Q: What does PBEsol+D3(BJ) give for C$_{2}$H$_{4}$N$_{2}$Se$_{2}$ (space group P2$_{1}$/c)?
A: The calculated band-gap energy is 1.6 eV.